Simulation summary

monoclinic Cd2Sn2Sb3As (C2), conduction electrons by HSE06 with spin–orbit coupling → largest ratio of power factor to scattering time at 300 K with a thermopower of at least 100 μV/K in magnitude 0.40 ×10¹⁰ W/(m K² s)
cubic CaLaMgZn (F-43m) by r2SCAN meta-GGA → Re εr at 633 nm wavelength -4.6, imaginary permittivity ε″ at 633 nm 20
Ti3Mo2Co (P4/mmm) by r2SCAN meta-GGA → distance between the nearest titanium and cobalt atoms 2.64 Å, distance between the nearest titanium and molybdenum atoms 2.71 Å
RbSnSe2S (P-1), at 300 K by r²SCAN+rVV10 → phonon thermal conductivity in the a direction inside one 100 nm grain 0.88 W/mK, intragranular κ_lat along the b axis (grain size 100 nm) 0.36 W/mK, lattice thermal conductivity κL of an individual 100 nm crystallite along the c axis 0.61 W/mK
monoclinic GdSiO (C2/m) by HSE06 hybrid DFT → atomic volume 17.8 Å³/atom
orthorhombic W2Mo (Fmmm) by r2SCAN meta-GGA → Re εr at 633 nm wavelength 5.9, imaginary permittivity ε″ at 633 nm 28
tetragonal Ba5Au2In (I4/mcm) by r2SCAN meta-GGA → unscreened plasma frequency 1.65 eV, √⟨v_F²⟩ 2.17 ×10⁵ m/s, resistivity–mean free path product (ρλ) 42.7 ×10⁻¹⁶ Ω m², minimum plasma frequency 1.37 eV, ωp,max 1.78 eV, ρλ along the most favorable axis 38.1 ×10⁻¹⁶ Ω m²
orthorhombic Tc2Fe3Al3 (Immm), (010) surface by r2SCAN meta-GGA → work function Φ 4.64 eV
NbCoNiZn (F-43m) by r2SCAN meta-GGA → stiffness matrix element C11 257 GPa, stiffness matrix element C12 156 GPa, stiffness matrix element C44 130 GPa
tetragonal Ti3Tc2Ag (P4/mmm) by r2SCAN meta-GGA → absorptive part of the interband relative permittivity at 3 eV 25, absorptive part of the interband relative permittivity at 5 eV 9.7
orthorhombic Sc4GeTe3 (Cmmm) by r2SCAN meta-GGA → rigidity modulus 42.7 GPa, Young's modulus E 106 GPa, Poisson ratio 0.24, density 5.39 g/cm³, modulus of hydrostatic compression 68.9 GPa, AU 0.56
monoclinic Mo2Te3Se (Pm) by r²SCAN+rVV10 → stiffness matrix element C44 9.4 GPa, stiffness matrix element C55 9.5 GPa, stiffness matrix element C66 56.1 GPa, stiffness matrix element C15 3.4 GPa, stiffness matrix element C25 -3.5 GPa, stiffness matrix element C35 -0.4 GPa